First-principles data

r2SCAN+rVV10 predicts that KOH·4H2O (Cm) has a cell volume V (30 atoms) of 233.4 Å³.
r2SCANh predicts that Al8AuBi23O48 (Pm) has a cell volume V (80 atoms) of 1207 Å³.
vdW-DF2 predicts that PdPtS2 (I4122) has a cell volume V of 339.3 Å³, a number of formula units Z of 4 and a volume per atom of 21.20 Å³.
r2SCAN meta-GGA gives NbSr2N3 (C2/c) a cell volume V (48 atoms) of 849.6 Å³.
SOGGA11 predicts that Sn5PbSe6 (C2/m) has a cell volume V (Z = 2) of 627.5 Å³.
r2SCAN meta-GGA gives bridgmanite (MgSiO3) (Pnma) a cell volume V (Z = 4) of 162.4 Å³.
r2SCAN0 predicts that K2Ce(PO4)2 (I41/amd) has a cell volume V (Z = 4) of 814.3 Å³ and a volume per atom of 15.66 Å³.
r2SCAN meta-GGA predicts that rock-salt MgSe has a cell volume V of 163.9 Å³ and a number of formula units Z of 4.
PET-OMat-S (machine-learned potential) predicts that Zn2BaP2 (P-3m1) has a cell volume V (5 atoms) of 113.5 Å³.
GFN1-xTB (tight binding) predicts that 4H-Cu (P63/mmc) has a cell volume V (4 atoms) of 55.92 Å³.
MACE-MPA-0 (machine-learned potential) predicts that TaYO4 (P-4m2) has a cell volume V (6 atoms) of 70.07 Å³.
r2SCAN+U predicts that La3CuO6 (P2/m) has a cell volume V (10 atoms) of 148.7 Å³.
GGA-PBEsol predicts that Sc2HgSe2Te2 (C2) has a cell volume V of 442.8 Å³, a number of formula units Z of 2 and a volume per atom of 31.63 Å³.
PET-OMat-S (machine-learned potential) gives PdPtGeSi (Pmn21) a cell volume V (8 atoms) of 127.7 Å³.
r2SCAN meta-GGA gives AlInN2 (P3m1) a cell volume V of 51.74 Å³ and a number of formula units Z of 1.
PET-OMat-S (machine-learned potential) gives AgAuCaLa (F-43m) a cell volume V of 417.4 Å³ and a number of atoms in the cell of 16.